Computed values

With r²SCAN+rVV10, we obtain for Y2AsTe in R-3m, rhombohedral a unit cell volume (hexagonal axes, 12 atoms) of 319.9 Å³.
Calculations on Ag8TiZr in C2/m, monoclinic with EAM (force field) yield a unit cell volume of 355.2 Å³ and a number of formula units Z of 2.
Calculations on YbCeSe3 in Cmcm with GGA-PBEsol yield a conventional cell volume of 503.1 Å³ and a number of atoms in the cell of 20.
Calculations on AgSiP in R3m with SOGGA yield a cell volume V (hexagonal axes) of 178.1 Å³ and a number of formula units Z of 3.